{"compound": "InTaO4 (indium orthotantalate)", "space_group": "Cmmm", "method": "MACE-MPA-0 (machine-learned potential)", "conventional cell volume [Å³]": 154.3, "number of atoms in the cell": 12}
{"compound": "Ba2B10O17", "space_group": "P-1", "method": "r2SCAN", "conventional cell volume (58 atoms) [Å³]": 625.2}